r²SCAN+rVV10 with HSE06 band edges gives the Zr self-interstitial in ZrOTe (space group No. 129) (remark: further charges may be stable) a (3+/2+) level relative to the valence band maximum of 0.49 eV and a (3+/2+) level's depth below the conduction band minimum of 0.80 eV.
DFT (r2SCAN) predicts that TaMoC2 (tantalum molybdenum carbide) (space group No. 187) has a V/N of 10.9 Å³ per atom.
r²SCAN+rVV10 predicts that FeZnSb6 (iron zinc antimonide) (space group No. 12) has a V/N of 25.6 Å³ per atom.
r²SCAN+U shifted to the HSE06 gap gives UGeCl6 (space group No. 148) a long-wavelength index of refraction of 1.98, an electronic part of the relative permittivity (ε_el) of 3.92, a 589 nm refractive index of 2.06, a zero-frequency electronic birefringence Δn(0) of 0.016, a birefringence at 589 nm of 0.018 and a photon energy at which the direct absorption coefficient reaches 1 μm⁻¹ of 2.77 eV.
DFT (r2SCAN) gives dicesium uranyl tetrachloride (Cs2UO2Cl4) (space group No. 12) a static dielectric constant ε_0 of 6.1.
hybrid DFT (HSE06) predicts that P on O's site in amorphous LaAlO3 (mean over sites) (remark: this method failed its lab check; a learned potential made the glass) has a Hubbard correlation energy U_eff of the center with charge 0 of -1.00 eV.
DFT (r2SCAN) predicts that Li5BeVSiO8 (space group No. 111) has a formation energy per atom of -2.61 eV atom⁻¹.
hybrid DFT (HSE06) predicts that the Se–vacancy complex (Se_S–V_S) in 2H-molybdenum disulphide (space group No. 194) (remark: Se_S–v_S(-1) has its parts in two layers) has a total spin moment for q = -1 of 1 Bohr magnetons.
r²SCAN+rVV10 predicts that Ba6IrS2Br3 (space group No. 12) has a mean atoms-in-molecules (AIM) basin volume for Ba of 29.5 Å^3, a mean atoms-in-molecules (AIM) basin volume for Ir of 44.4 Å^3, a mean atoms-in-molecules (AIM) basin volume for S of 36.9 Å^3 and a mean atoms-in-molecules (AIM) basin volume for Br of 42.0 Å^3.
HSE06 + SOC predicts that electrons in Hg3SeS2 (space group Cmc21) has a (S²σ/τ)_max at T = 600 K subject to abs(S) ≥ 100 μV/K of 1.9 ×10¹⁰ W/(m K² s) and a (S²σ/τ)_max at T = 900 K subject to abs(S) ≥ 100 μV/K of 3.8 ×10¹⁰ W/(m K² s).
r²SCAN+rVV10 predicts that C14H24Cl2N4O10 (space group No. 2) has an elastic shear modulus of 5.9 GPa, an elastic modulus (E) of 16.2 GPa, a Poisson coefficient of 0.36, a ρ_calc of 1.63 g/cc, a modulus of hydrostatic compression of 17.5 GPa and an A^U of 7.0.
r²SCAN + SOC gives C8H20Cl4N2Pb (space group No. 14) a SOC-corrected r2SCAN band gap of 2.61 eV.
DFT (r2SCAN) gives PdRhTe3 (palladium rhodium telluride) (space group No. 36) a density of states at the Fermi level of 0.63 per eV per atom.
DFT (r2SCAN) gives the Pt-Ag compound PtAg (space group No. 227) a theoretical VBM–CBM gap of 0.00 eV.
rVV10 predicts that CoSn2I6 (cobalt tin iodide) (space group No. 12) has a V/N of 38.4 Å³ per atom.
r²SCAN+rVV10 with HSE06 band edges predicts that N at the Te position in BaMgTe2 (barium magnesium telluride) (space group No. 62) (on the 4c site with fractional coordinates (0.13, 0.25, 0.75)) has a (0/-) level relative to the valence band maximum of 0.42 eV and a (0/-) level's depth below the conduction band minimum of 1.53 eV.
hybrid DFT (HSE06) gives BaSeS2 (space group No. 113) a theoretical min. direct gap of 2.25 eV and a theoretical energy gap including spin-orbit interaction of 2.24 eV.
r²SCAN+rVV10 gives Tl2(C2H2O4)(C2O4) (space group No. 14) a closest H–O contact distance of 1.03 angstrom, a closest C–O contact distance of 1.22 angstrom and a closest Tl–O contact distance of 2.72 angstrom.
DFT (r2SCAN) gives the Ba-Pt-Zn compound Ba2Pt3Zn5 (space group No. 72) an electric field gradient V_zz at Ba of 1.30 ×10²¹ V/m², a Ba quadrupolar coupling magnitude of 7.42 MHz and a highest nuclear quadrupole resonance frequency of barium of 3.75 MHz.
DFT (r2SCAN) predicts that TaNiRhIr (space group Pmmm) has an ε′(633 nm) of 20 and an Im(ε) at 633 nm of 36.
r²SCAN+U gives CuZnP4O12 (space group No. 15) an elastic shear modulus of 34 GPa and an elastic modulus (E) of 88 GPa.
DFT (r2SCAN) gives Mn5GeB2 (space group No. 140) a V/N of 10.7 Å³ per atom.
DFT (r2SCAN) predicts that CoSnAs (cobalt tin arsenide) (space group No. 31) has a Co 3d PDOS at E_F (states/eV/Co atom) of 0.66, a Sn 5s PDOS at E_F (states/eV/Sn atom) of 0.028, a Sn 5p PDOS at E_F (states/eV/Sn atom) of 0.44, an As 4s PDOS at E_F (states/eV/As atom) of 0.028 and an As 4p PDOS at E_F (states/eV/As atom) of 0.51.
r²SCAN with HSE06 band edges gives the O self-interstitial in Bi12SnO20 (bismuth tin oxide) (space group No. 197) (growth conditions giving the lowest defect formation energy) (remark: further charges may be stable) an E_f(q = +1, E_F = E_VBM) of 1.39 eV, an E_f(q = 0, E_F = E_VBM) of 2.21 eV, an E_f(q = -1, E_F = E_VBM) of 3.78 eV and an E_f(q = -2, E_F = E_VBM) of 5.24 eV.